Calculated properties

Within r2SCAN+U, triclinic MgMn8Si10O30 in P1, no. 1 is found to have an energy above hull (E_hull) of 46 meV/atom and a theoretical density of 3.59 g/cm³.
triclinic C4N5S3 in P-1, no. 2 (at 4.5 GPa) was studied in r2SCAN+D3(BJ), where its largest S–ligand distance in the first coordination shell equals 1.716 angstrom and its (V − V_0)/V_0 equals -14.46 %.
Within r2SCAN+D3(BJ), monoclinic Zr4S5Se3 in Cm, no. 8 is found to have a formation energy per atom of -1.57 eV/atom.
The (001) surface of Ni8Ga2Sb in C2/m (16.4 Å film) was studied in HSE06, where its electron work function equals 4.42 eV.
Within r2SCAN+rVV10 with HSE06 band edges, Y on Sc's site in YSc2In3Se6 in C2/m (in the growth that favours it most) is found to have a formation energy at the VBM for charge state 0 of 0.02 eV.
orthorhombic Ba4GaSbO8 in Cmmm, no. 65 (for T = 300 K) was studied in r2SCAN, where its lattice thermal conductivity (κ_l) along [100] equals 4.1 W/(m K), its κ_L,b equals 3.6 W/(m K) and its c-axis lattice thermal conductivity equals 4.0 W/(m K).
triclinic (NH4)2Si(NH3)S3·2NH3 in P-1, no. 2 was studied in HSE06, where its calculated E_g (direct) equals 4.75 eV and its calculated band gap with SOC equals 4.69 eV.
tetragonal BaCo4Ge6 in I-42m, no. 121 was studied in r2SCAN, where its volume scaling exponent of the magnetic moment equals 11.7 and its bulk modulus (K) equals 118 GPa.
Within r2SCAN+rVV10, against HSE06's band edges, the point defect Zn_Ga in tetragonal GaSeI in I4_1/a, no. 88 is found to have an E_A − E_V of 0.89 eV, a depth of the deepest CTL from the closest band edge of 0.89 eV, a defect luminescence band maximum of 1.34 eV and a classical capture barrier height in the configuration coordinate diagram of 0.65 eV.
monoclinic Tl4ThTe4 in C2/m, no. 12 was studied in r2SCAN+rVV10 shifted to the HSE06 gap, where its index of refraction along b at a wavelength of 589 nm equals 4.14, its refractive index at 589 nm for light polarized at 6° to a equals 4.21 and its RI at 589 nm (close to the ab-plane normal) equals 4.29.
F on O's site in Tb3ONSe2 in C2/m was studied in r2SCAN with HSE06 band edges (remark: further charges may be stable; 4f levels left out), where its E(+1/0) - E_VBM equals 2.88 eV and its E_CBM - E(+1/0) equals 0.06 eV.
Within r2SCAN shifted to the HSE06 gap, triclinic Sr24Ta8O43 in P1, no. 1 is found to have a refractive index n (λ → ∞) of 1.95, an ε_inf of 3.81 and a n(589 nm) of 2.06.
Within r2SCAN, monoclinic MgPd2Ag6 in C2/m, no. 12 is found to have a calculated bandgap of 0.00 eV.
tetragonal MgAl2GeN4 in I-42m, no. 121 was studied in HSE06, where its lattice contribution to the thermal conductivity at 300 K, maximum over all directions (Boltzmann transport, HSE06) equals 94.05 W/(m K).
rhombohedral Sn2(SO4)3 in R-3, no. 148 was studied in r2SCAN, where its formation energy per atom equals -1.45 eV/atom.
Positive charge carriers (holes) in monoclinic TeSe3O9 in Cc, no. 9 was studied in r2SCAN + spin-orbit coupling (remark: The holes are so heavy that they may hop rather than move in bands, which the calculation assumes), where its peak relaxation-time-normalized power factor at 300 K equals 3.5 ×10¹⁰ W/(m K² s), its peak relaxation-time-normalized power factor at 600 K equals 2.6 ×10¹⁰ W/(m K² s) and its peak relaxation-time-normalized power factor at 900 K equals 2.5 ×10¹⁰ W/(m K² s).
C12H10ClIN2 in P-1 was studied in r2SCAN+rVV10, where its average Bader charge of C equals 0.14 e, its average Bader charge of H equals 0.11 e, its average Bader charge of N equals -0.90 e, its average Bader charge of I equals -0.72 e and its average Bader charge of Cl equals -0.24 e.
Interstitial H in HfZr3O8 in I-42m (in the growth that favours it most) was studied in r2SCAN with HSE06 band edges, where its defect formation energy with E_F halfway between the VBM and CBM equals 1.17 eV.
rhombohedral Ra4PbF10 in R-3m, no. 166 was studied in r2SCAN, where its hole effective mass m_h* in the (001) plane equals 3.9 m_0.
Within r2SCAN, trigonal Cd2SnS2Te in P3m1, no. 156 is found to have a lowest Γ-point phonon frequency excluding acoustic modes (imaginary reported as negative) of 42.17 1/cm.
AgBiS2 in I41/amd was studied in r2SCAN, where its hole effective mass m_h* in the (001) plane equals 0.32 m_0 and its m_h* (∥ c) equals 3.6 m_0.
Positive charge carriers (holes) in NASICON-type lithium indium phosphate in R-3, no. 148 was studied in r2SCAN + spin-orbit coupling (remark: The holes are so heavy that they may hop rather than move in bands, which the calculation assumes), where its Seebeck coefficient (1e+18 cm⁻³ doping, 900 K) equals 854 μV K⁻¹, its Seebeck coefficient (1e+19 cm⁻³ doping, 900 K) equals 656 μV K⁻¹, its Seebeck coefficient (1e+20 cm⁻³ doping, 900 K) equals 458 μV K⁻¹ and its Seebeck coefficient (1e+21 cm⁻³ doping, 900 K) equals 261 μV K⁻¹.
orthorhombic ZrNb2C3 in Immm, no. 71 was studied in r2SCAN, where its second-largest principal plasma energy ħω_p as a fraction of the largest equals 0.95, its solar-weighted absorptance of a planar surface equals 45 %, its visible light transmission (VLT) at 10 nm film thickness equals 50 %, its −ε′/ε″ (633 nm) equals 0.00, its power reflection coefficient at 633 nm equals 37 % and its reflectance difference between polarizations at 633 nm equals 5 points.
Within r2SCAN+U, triclinic NaFe2(HPO4)(PO4) in P-1, no. 2 (for T = 300 K) is found to have a frequency ω at which the normalized cumulative κ_L of 100 nm grains reaches 50% of 42 1/cm and a frequency ω at which the normalized cumulative κ_L of 100 nm grains reaches 90% of 153 1/cm.